Within LDA, cubic CuGaGe (F-43m) is found to have a unit cell volume of 188.3 Å³ and a number of atoms in the cell of 12. GeSnSSe (R-3m) was studied in r2SCAN, where its conventional cell volume (hexagonal axes, 24 atoms) equals 559.8 Å³. Within B3LYP, monoclinic Ba6BiB3S12 (P2_1/c) (remark: it relaxed far from the starting structure) is found to have a conventional cell volume of 2453 Å³ and a number of atoms in the cell of 88. monoclinic Cu2NiAg3Al2 (Pm) was studied in PBEsol, where its cell volume V (Z = 1) equals 111.8 Å³ and its volume per atom equals 13.97 Å³. Within r2SCAN, rhombohedral Ni4AgCuSn2 (R-3m) is found to have a unit cell volume (hexagonal axes, 24 atoms) of 328.0 Å³. monoclinic RbLiCd3O4 (Cm) was studied in PBEsol, where its conventional cell volume equals 275.3 Å³ and its number of atoms in the cell equals 18. Within r2SCAN, TiIn6 (Fm-3m) is found to have a cell volume V of 676.9 Å³ and a number of formula units Z of 4. Within EAM (force field), orthorhombic Co2Cu5Al (Pmm2) is found to have a unit cell volume of 97.90 Å³ and a number of atoms in the cell of 8. Within r2SCAN+rVV10, monoclinic CsInS3 (P2_1/c) is found to have a unit cell volume (20 atoms) of 618.8 Å³. tetragonal Pt2Al (I4/mmm) was studied in OFR2, where its unit cell volume equals 86.63 Å³ and its number of atoms in the cell equals 6. Ba4Zn2In (R-3m) was studied in PET-OMAD-S (machine-learned potential), where its conventional cell volume (hexagonal axes) equals 802.8 Å³ and its number of atoms in the cell equals 21. Within PBEsol, monoclinic Al5Ga3P4As4 (Cm) is found to have a conventional cell volume of 704.0 Å³ and a number of atoms in the cell of 32. Within r2SCAN+rVV10, rhombohedral BaPb2H2(CO3)2 (R-3m) is found to have a unit cell volume (hexagonal axes, 39 atoms) of 543.7 Å³ and a volume per atom of 13.94 Å³. Within r2SCAN+rVV10, trigonal As5SbSe2Te7 (P3m1) is found to have a volume of the unit cell of 414.7 Å³, a number of formula units Z of 1 and a volume per atom of 27.65 Å³. Within HSE06, rhombohedral Pb2InSbO6 (R3) is found to have a unit cell volume (hexagonal axes, 30 atoms) of 413.4 Å³. orthorhombic Rb2O2 (dirubidium peroxide) (Immm) was studied in HSE06, where its cell volume (8 atoms) equals 179.8 Å³. Within r2SCAN, rock-salt HfN (Fm-3m) is found to have a unit cell volume (Z = 4) of 91.81 Å³. tetragonal Ta2MoO6 (P4_2/mnm) was studied in r2SCAN, where its unit cell volume equals 208.4 Å³ and its number of formula units Z equals 2. tetragonal CdZn2S3 (I-4m2) was studied in PBE, where its unit-cell volume equals 264.5 Å³, its number of atoms in the cell equals 12 and its volume per atom equals 22.04 Å³. ilmenite-type magnesium metastannate was studied in PBE+D3(BJ), where its cell volume V (hexagonal axes, Z = 6) equals 352.1 Å³. tetragonal In3GaP4 (I422) was studied in PBEsol, where its volume of the unit cell equals 309.3 Å³ and its number of formula units Z equals 2. tetragonal RhSn4 (P4/nbm) was studied in PET-OMat-S (machine-learned potential), where its conventional cell volume (10 atoms) equals 240.9 Å³. orthorhombic CaMgCu4O6 (Pmm2) was studied in PET-OMat-S (machine-learned potential), where its conventional cell volume equals 137.0 Å³, its number of atoms in the cell equals 12 and its volume per atom equals 11.42 Å³. RbCoZrS3 (P21/m) was studied in r2SCAN, where its cell volume (12 atoms) equals 282.4 Å³.